Computed values

We ran DFT-HSE06 on a (0001)-oriented YbAgO2 surface [R-3m] (a half layer of Ag termination above O, from the bulk band edges) and found that its surface electron affinity is 1.18 eV. When C20H24CuN18O8 [P-1] is calculated with r2SCAN+rVV10, the formation energy is -0.08 eV/atom. When CaNb2F12 [C2] is calculated with r2SCAN+rVV10, the layer electron affinity is 4.58 eV, the layer thickness between outermost nuclei is 7.22 Å, the layer spacing in the crystal is 9.60 Å and the shortest contact between layers is 2.80 Å. We ran DFT-r2SCAN on a TiH2/6H-SiC(000-1) stack and found that its interface energy is 0.67 J/m². We ran DFT (LDA) on Cd2ZnS2Se [P3m1] (at 6 GPa) and found that its hole mass (harmonic mean over directions) is 0.294 m_e. We ran PBEsol+SOC on Pu2Pd2In [P4/mbm] (remark: not the ground state) and found that its magnetic moment is 1.94 μB/atom. We ran DFT-r2SCAN on Mo3SnN [Pm-3m] and found that its plasma frequency is 4.25 eV, its rms Fermi velocity is 4.32 ×10⁵ m/s and its resistivity times mean free path is 13.2 ×10⁻¹⁶ Ω m². We ran DFT-HSE06 on Rb3As2 [C2/c] and found that its calculated band gap is 0.16 eV. We ran DFT-r2SCAN on Hf4TaN5 [I4/mmm] and found that its calculated band gap is 0.00 eV. We ran r2SCAN with HSE06 band edges on Pb_Bi in BaBiBS4 [C2/m] (growth conditions giving the lowest defect formation energy) and found that its formation energy with Fermi level in mid gap is -0.09 eV. We ran HSE06 with spin–orbit coupling on SrCdBi2 [I4/mmm] and found that its undoped Seebeck coefficient (300 K) is -107 μV/K, its undoped Seebeck coefficient (600 K) is -91 μV/K and its undoped Seebeck coefficient (900 K) is -80 μV/K. When Ba3AsP [P2_1/c] is calculated with r2SCAN+rVV10, the mean Bader charge (Ba) is 1.26 e, the mean Bader charge (As) is -1.85 e and the mean Bader charge (P) is -1.92 e. We ran r2SCAN with spin–orbit coupling on Mg2Mn3O8 [R3m] and found that its orbital moments (spins along a, Mn) is -0.014 μB. When C on O's site in NaTa3O8 [Ibam] (site 16k at 0.19 0.36 0.3) is calculated with DFT-HSE06 (remark: further charges may be stable), the transition level above valence band (+4/+2) is 2.94 eV, the transition level below conduction band (+4/+2) is 1.29 eV, the transition level above valence band (+2/0) is 3.04 eV, the transition level below conduction band (+2/0) is 1.19 eV, the transition level above valence band (0/-2) is 3.24 eV and the transition level below conduction band (0/-2) is 0.99 eV. We ran DFT-HSE06 on SrCa2Al [P4/mmm] and found that its density of states within about 0.2 eV of the Fermi level is 0.801 states/eV per atom, its mean Fermi velocity is 4.508 10⁵ m/s, its shear modulus (Hill average) is 14.44 GPa, its Young's modulus (Hill average) is 35.16 GPa, its elastic constant C11 is 41.23 GPa and its elastic constant C12 is 5.80 GPa. We ran r2SCAN+U on Sr4NiTaO8 [Cmmm] and found that its energy above hull is 0.0 meV/atom, its density is 6.18 g/cm³ and its formation energy with spin-orbit coupling is -2.903 eV/atom.